Calculated properties

| compound | space group | method | result |
|---|---|---|---|
| CoGeNa₂O₄ | Pc, #7 | r2SCAN+U, with HSE06's ε∞ | frequency of the highest optical mode at the Γ point (LO–TO splitting included) 796 cm-1 |
| MgNiO₇P₂ | C2, #5 | r2SCAN+U, with HSE06's ε∞ | frequency of the highest optical mode at the Γ point (LO–TO splitting included) 1242 cm-1 |
| potassium manganese vanadium oxide (K₂MnV₂O₇) | P-42₁m, #113 | r2SCAN+U, with HSE06's ε∞ | frequency of the highest optical mode at the Γ point (LO–TO splitting included) 981 cm-1; largest principal refractive index 1.75 |